Simulation summary

LaSb₃O₉ in Cmcm, no. 63, N atom occupying an O lattice site, site (0, 0.16, 0.62), multiplicity 8, Wyckoff letter f by HSE06 → charge-state transition level (0/-) referenced to the VBM 2.40 eV, charge-state transition level (0/-) under the CBM 1.11 eV
4H-silicon carbide, complex formed by a B atom occupying a C lattice site and a Ge atom occupying a Si lattice site by HSE06 → pairing energy (B_C• + Ge_Si× ⇌ (B_C-Ge_Si)•, energy released on pairing) 0.19 eV, pairing energy (B_C× + Ge_Si× ⇌ (B_C-Ge_Si)×, energy released on pairing) 0.18 eV, pairing energy (B_C′ + Ge_Si× ⇌ (B_C-Ge_Si)′, energy released on pairing) 0.16 eV
Zr₅AgSn₃ in P6₃/mcm, no. 193, 119Sn Mössbauer resonance by r²SCAN → isomeric shift of Sn referred to CaSnO₃ or SnO₂ 1.68 mm/s, quadrupolar splitting for Sn -0.50 mm/s, zz component of the Sn electric-field-gradient tensor in its principal axis system 5.51 ×10²¹ V/m², EFG asymmetry parameter η at the Sn site 0.78
TcBr3 in Pmmn by r²SCAN+rVV10 → total magnetic moment per atom 0.00 μ_B/atom